r2SCAN+rVV10 shifted to the HSE06 gap predicts that C<sub>14</sub>H<sub>13</sub>Cl<sub>2</sub>NO<sub>3</sub> (space group P-1, No. 2) has a long-wavelength refractive index of 1.76, an electronic contribution to the dielectric constant of 3.11, a refractive index at a wavelength of 589 nm of 1.82, a Δn(λ → ∞) of 0.327, a birefringence at 589 nm of 0.385 and an Abbe's number of 16.

r2SCAN shifted to the HSE06 gap predicts that La3GdO4Br4 (space group P4mm) has a long-wavelength refractive index of 1.98, an electronic contribution to the dielectric constant of 3.94, a refractive index at a wavelength of 589 nm of 2.02, a Δn(λ → ∞) of 0.062, a birefringence at 589 nm of 0.065 and an Abbe's number of 39.

r2SCAN+rVV10 shifted to the HSE06 gap gives PmOI (space group P4/nmm) a long-wavelength refractive index of 2.13, an electronic contribution to the dielectric constant of 4.53, a refractive index at a wavelength of 589 nm of 2.19, a Δn(λ → ∞) of 0.109, a birefringence at 589 nm of 0.121 and an Abbe's number of 26.

r2SCAN+rVV10 shifted to the HSE06 gap predicts that RbPbAuS2 (space group Cmme) has a long-wavelength refractive index of 2.53, an electronic contribution to the dielectric constant of 6.40, a refractive index at a wavelength of 589 nm of 2.79, a Δn(λ → ∞) of 0.036, a birefringence at 589 nm of 0.160 and a photon energy hν at the 1 per micron onset of direct absorption of 1.43 eV.

r2SCAN+rVV10 shifted to the HSE06 gap gives BeCl<sub>5</sub>Tl<sub>3</sub> (space group I4/mcm, No. 140) a long-wavelength refractive index of 2.02, an electronic contribution to the dielectric constant of 4.08, a refractive index at a wavelength of 589 nm of 2.08, a Δn(λ → ∞) of 0.024, a birefringence at 589 nm of 0.028 and an Abbe's number of 24.

r2SCAN shifted to the HSE06 gap gives α-cesium fluorosulfite a long-wavelength refractive index of 1.56, an electronic contribution to the dielectric constant of 2.44, a refractive index at a wavelength of 589 nm of 1.58, a Δn(λ → ∞) of 0.084, a birefringence at 589 nm of 0.088 and an Abbe's number of 55.

r2SCAN+U shifted to the HSE06 gap predicts that calcium ferrite (space group Fd-3m, No. 227) has a long-wavelength refractive index of 2.07, an electronic contribution to the dielectric constant of 4.30, a refractive index at a wavelength of 589 nm of 2.16, an Abbe's number of 15, a photon energy hν at the 1 per micron onset of direct absorption of 3.48 eV and a calculated E<sub>onset</sub> − E<sub>g</sub> of 0.05 eV.

r2SCAN+rVV10 shifted to the HSE06 gap predicts that InGaPaCl6 (space group P-31c) has a long-wavelength refractive index of 1.81, an electronic contribution to the dielectric constant of 3.27, a refractive index at a wavelength of 589 nm of 1.85, a Δn(λ → ∞) of 0.053, a birefringence at 589 nm of 0.057 and an Abbe's number of 30.

r2SCAN+rVV10 shifted to the HSE06 gap predicts that HoRb<sub>2</sub>S<sub>4</sub>Y (space group P2/m, No. 10) has a long-wavelength refractive index of 2.14, an electronic contribution to the dielectric constant of 4.60, a refractive index at a wavelength of 589 nm of 2.24, a Δn(λ → ∞) of 0.081, a birefringence at 589 nm of 0.102 and an Abbe's number of 16.

r2SCAN shifted to the HSE06 gap gives GdHS (space group P63/mmc) a long-wavelength refractive index of 2.60, an electronic contribution to the dielectric constant of 6.77, a refractive index at a wavelength of 589 nm of 2.75, a Δn(λ → ∞) of 0.073, a birefringence at 589 nm of 0.095 and an Abbe's number of 14.

r2SCAN+rVV10 shifted to the HSE06 gap gives Br<sub>6</sub>MgPuTl (space group P-31c, No. 163) a long-wavelength refractive index of 1.80, an electronic contribution to the dielectric constant of 3.24, a refractive index at a wavelength of 589 nm of 1.83, a Δn(λ → ∞) of 0.025, a birefringence at 589 nm of 0.028 and an Abbe's number of 36.

r2SCAN shifted to the HSE06 gap gives Bi<sub>3</sub>O<sub>7</sub>P (space group C2/m, No. 12) a long-wavelength refractive index of 2.16, an electronic contribution to the dielectric constant of 4.69, a refractive index at a wavelength of 589 nm of 2.23, a Δn(λ → ∞) of 0.066, a birefringence at 589 nm of 0.068 and an Abbe's number of 24.

r2SCAN+rVV10 shifted to the HSE06 gap predicts that Au<sub>3</sub>NbSe<sub>2</sub>Te<sub>2</sub> (space group Cmm2, No. 35) has a long-wavelength refractive index of 3.11, an electronic contribution to the dielectric constant of 9.68, a refractive index at a wavelength of 589 nm of 4.09, a Δn(λ → ∞) of 0.082, a birefringence at 589 nm of 0.020 and a photon energy hν at the 1 per micron onset of direct absorption of 1.91 eV.

r2SCAN+rVV10 shifted to the HSE06 gap predicts that PaSe<sub>4</sub>Tm (space group C2/m, No. 12) has a long-wavelength refractive index of 2.59, an electronic contribution to the dielectric constant of 6.69, a refractive index at a wavelength of 589 nm of 2.89, a Δn(λ → ∞) of 0.360, a birefringence at 589 nm of 0.544 and a photon energy hν at the 1 per micron onset of direct absorption of 2.26 eV.

r2SCAN shifted to the HSE06 gap gives Ac<sub>2</sub>IrK<sub>2</sub>O<sub>7</sub> (space group R-3c, No. 167) a long-wavelength refractive index of 2.22, an electronic contribution to the dielectric constant of 4.94, a refractive index at a wavelength of 589 nm of 2.74, a Δn(λ → ∞) of 0.136, a birefringence at 589 nm of 0.621 and a photon energy hν at the 1 per micron onset of direct absorption of 2.06 eV.

r2SCAN shifted to the HSE06 gap predicts that chalcopyrite magnesium silicon arsenide has a long-wavelength refractive index of 2.93, an electronic contribution to the dielectric constant of 8.60, a refractive index at a wavelength of 589 nm of 3.31, a Δn(λ → ∞) of 0.031, a birefringence at 589 nm of 0.085 and a photon energy hν at the 1 per micron onset of direct absorption of 2.58 eV.

r2SCAN+rVV10 shifted to the HSE06 gap predicts that C<sub>26</sub>H<sub>32</sub>Cl<sub>2</sub>MnN<sub>4</sub>O<sub>2</sub> (space group P-1, No. 2) has a long-wavelength refractive index of 1.77, an electronic contribution to the dielectric constant of 3.14, a refractive index at a wavelength of 589 nm of 1.81, a Δn(λ → ∞) of 0.151, a birefringence at 589 nm of 0.168 and an Abbe's number of 26.

r2SCAN+rVV10 shifted to the HSE06 gap predicts that C<sub>6</sub>H<sub>16</sub>Ag<sub>2</sub>Br<sub>4</sub>N<sub>2</sub> (space group P2<sub>1</sub>/c, No. 14) has a long-wavelength refractive index of 1.79, an electronic contribution to the dielectric constant of 3.21, a refractive index at a wavelength of 589 nm of 1.83, a Δn(λ → ∞) of 0.035, a birefringence at 589 nm of 0.037 and an Abbe's number of 29.

r2SCAN+U+rVV10 shifted to the HSE06 gap predicts that Mn2GeI6 (space group P-31m) has a long-wavelength refractive index of 2.39, an electronic contribution to the dielectric constant of 5.70, a refractive index at a wavelength of 589 nm of 2.55, a Δn(λ → ∞) of 0.090, a birefringence at 589 nm of 0.123 and an Abbe's number of 11.

r2SCAN shifted to the HSE06 gap predicts that BLaN<sub>2</sub> (space group P-1, No. 2) has a long-wavelength refractive index of 2.40, an electronic contribution to the dielectric constant of 5.77, a refractive index at a wavelength of 589 nm of 2.51, a Δn(λ → ∞) of 0.148, a birefringence at 589 nm of 0.179 and an Abbe's number of 17.

r2SCAN shifted to the HSE06 gap predicts that Na2S2O7 (space group P-1) has a long-wavelength refractive index of 1.55, an electronic contribution to the dielectric constant of 2.40, a refractive index at a wavelength of 589 nm of 1.56, a Δn(λ → ∞) of 0.007, a birefringence at 589 nm of 0.007 and an Abbe's number of 80.

r2SCAN shifted to the HSE06 gap predicts that AcClO<sub>4</sub>Se (space group C2/m, No. 12) has a long-wavelength refractive index of 1.73, an electronic contribution to the dielectric constant of 2.99, a refractive index at a wavelength of 589 nm of 1.75, a Δn(λ → ∞) of 0.085, a birefringence at 589 nm of 0.092 and an Abbe's number of 48.

r2SCAN+rVV10 shifted to the HSE06 gap predicts that CuPRbS<sub>4</sub> (space group I4/mcm, No. 140) has a long-wavelength refractive index of 2.18, an electronic contribution to the dielectric constant of 4.77, a refractive index at a wavelength of 589 nm of 1.74, a Δn(λ → ∞) of 0.434, a birefringence at 589 nm of 0.541 and a photon energy hν at the 1 per micron onset of direct absorption of 1.97 eV.

r2SCAN+rVV10 shifted to the HSE06 gap gives CmHBr<sub>2</sub> (space group P6<sub>3</sub>/mmc, No. 194) a long-wavelength refractive index of 2.08, an electronic contribution to the dielectric constant of 4.34, a refractive index at a wavelength of 589 nm of 2.14, a Δn(λ → ∞) of 0.076, a birefringence at 589 nm of 0.087 and an Abbe's number of 28.

r2SCAN+rVV10 shifted to the HSE06 gap predicts that C5H6S4 (space group C2/c) has a long-wavelength refractive index of 2.11, an electronic contribution to the dielectric constant of 4.44, a refractive index at a wavelength of 589 nm of 2.29, a Δn(λ → ∞) of 0.389, a birefringence at 589 nm of 0.521 and an Abbe's number of 5.7.

r2SCAN+rVV10 shifted to the HSE06 gap gives ordered Mg<sub>0.5</sub>Hg<sub>0.5</sub>Se (space group P3m1, No. 156) a long-wavelength refractive index of 2.57, an electronic contribution to the dielectric constant of 6.62, a refractive index at a wavelength of 589 nm of 2.70, a Δn(λ → ∞) of 0.070, a birefringence at 589 nm of 0.049 and a photon energy hν at the 1 per micron onset of direct absorption of 1.17 eV.

r2SCAN+rVV10 shifted to the HSE06 gap predicts that As<sub>2</sub>Cs<sub>2</sub>S<sub>6</sub>Sn (space group P-3m1, No. 164) has a long-wavelength refractive index of 2.37, an electronic contribution to the dielectric constant of 5.63, a refractive index at a wavelength of 589 nm of 2.75, a Δn(λ → ∞) of 0.307, a birefringence at 589 nm of 0.685 and a photon energy hν at the 1 per micron onset of direct absorption of 2.09 eV.

r2SCAN shifted to the HSE06 gap predicts that Cs<sub>3</sub>N<sub>11</sub>P<sub>6</sub> (space group P4<sub>1</sub>32, No. 213) has a long-wavelength refractive index of 1.88, an electronic contribution to the dielectric constant of 3.55, a refractive index at a wavelength of 589 nm of 1.91, an Abbe's number of 47, a photon energy hν at the 1 per micron onset of direct absorption of 5.61 eV and a calculated E<sub>onset</sub> − E<sub>g</sub> of 0.12 eV.

r2SCAN shifted to the HSE06 gap predicts that LaO<sub>7</sub>YZr<sub>2</sub> (space group Imma, No. 74) has a long-wavelength refractive index of 2.02, an electronic contribution to the dielectric constant of 4.09, a refractive index at a wavelength of 589 nm of 2.06, a Δn(λ → ∞) of 0.002, a birefringence at 589 nm of 0.003 and an Abbe's number of 40.

r2SCAN+U shifted to the HSE06 gap predicts that Li<sub>5</sub>MnNi<sub>4</sub>O<sub>10</sub> (space group P-1, No. 2) has a long-wavelength refractive index of 2.40, an electronic contribution to the dielectric constant of 5.74, a refractive index at a wavelength of 589 nm of 2.85, a Δn(λ → ∞) of 0.298, a birefringence at 589 nm of 0.413 and a photon energy hν at the 1 per micron onset of direct absorption of 2.14 eV.

r2SCAN shifted to the HSE06 gap gives EuSi2O2N2 (space group P1) a long-wavelength refractive index of 1.88, an electronic contribution to the dielectric constant of 3.52, a refractive index at a wavelength of 589 nm of 1.94, a Δn(λ → ∞) of 0.098, a birefringence at 589 nm of 0.152 and a photon energy hν at the 1 per micron onset of direct absorption of 2.93 eV.

r2SCAN shifted to the HSE06 gap predicts that MgNd<sub>2</sub>O<sub>6</sub>Ru (space group P2<sub>1</sub>/c, No. 14) has a long-wavelength refractive index of 2.32, an electronic contribution to the dielectric constant of 5.39, a refractive index at a wavelength of 589 nm of 3.11, a Δn(λ → ∞) of 0.104, a birefringence at 589 nm of 1.652 and a photon energy hν at the 1 per micron onset of direct absorption of 1.92 eV.